Task: estimate the r2SCAN result for tetragonal VFe2Al5 (No. 139) (remark: the magnetic order is undecided).
Answer: total magnetization 0.00 μB per formula unit

Q: What does r2SCAN give for tetragonal MnPd9Sb2 (No. 123)?
A: The total spin moment per formula unit is 0.00 μB.

Q: What does r2SCAN+rVV10 give for tetragonal Cs2NbCl4F2 (No. 139)?
A: The magnetic moment is 0.00 μB/formula unit.

Task: estimate the r2SCAN result for orthorhombic KRh3O6 (No. 63) (remark: the magnetic order is undecided).
Answer: total spin moment per formula unit 0.67 μB

Task: estimate the r2SCAN result for rhombohedral BaCoGaN2 (No. 166).
Answer: net magnetic moment 0.78 μB/formula unit

Task: estimate the PBE0 result for monoclinic LiTl11Pa4F32 (No. 8).
Answer: total spin moment per formula unit 0.00 μB

Q: What does r2SCAN give for rhombohedral Ni10Ge2SbO16 (No. 166)?
A: The net magnetic moment per f.u. is 7.59 μ_B.

Q: What does r2SCAN+rVV10 give for trigonal TiV2CN2 (No. 156) (remark: another spin order may be lower)?
A: The magnetic moment per formula unit is 1.57 μB.

Q: What does r2SCAN give for A-type Y2O3?
A: The net moment is 0.00 μB/formula unit.

Q: What does r2SCAN give for tetragonal Rb2NaHgF6 (No. 87)?
A: The net moment is 1.0 μB/formula unit.

Task: estimate the r2SCAN result for rhombohedral MgHf2WC4 (No. 160).
Answer: net magnetic moment 0.00 μB per formula unit

Q: What does r2SCAN+rVV10 give for cubic Ni3CdN (No. 221)?
A: The net moment per formula unit is 0.00 μB.